Calculated properties

Y4C2SeS (P-6m2) | DFT-r2SCAN | electrons per atom (filled shells, Y 4d): 1.8 | electrons per atom (filled shells, C 2p): 3.4 | band centre from the valence band top (filled shells, C 2p): -1.09 eV | electrons per atom (filled shells, Se 4p): 4.7 | band centre from the valence band top (filled shells, Se 4p): -3.09 eV | electrons per atom (filled shells, S 3p): 4.8
Sc3TeSe2 (Immm) | DFT-r2SCAN | electrons per atom (filled shells, Sc 3d): 2.0 | band centre from the Fermi level (filled shells, Sc 3d): -3.05 eV | electrons per atom (filled shells, Te 5s): 1.7 | band centre from the Fermi level (filled shells, Te 5s): -13.04 eV | electrons per atom (filled shells, Te 5p): 4.7 | band centre from the Fermi level (filled shells, Te 5p): -4.59 eV
Sc2CoCuGa4 (Amm2) | DFT-r2SCAN | electrons per atom (filled shells, Ga 4s): 1.1 | band centre from the Fermi level (filled shells, Ga 4s): -6.81 eV | electrons per atom (filled shells, Ga 4p): 2.4 | band centre from the Fermi level (filled shells, Ga 4p): -3.25 eV
In3Ga3Sn (P63/m) | DFT-r2SCAN | electrons per atom (filled shells, In 5s): 1.3 | band centre from the Fermi level (filled shells, In 5s): -4.42 eV | electrons per atom (filled shells, In 5p): 1.6 | band centre from the Fermi level (filled shells, In 5p): -4.00 eV | electrons per atom (filled shells, Ga 4s): 1.3 | band centre from the Fermi level (filled shells, Ga 4s): -5.06 eV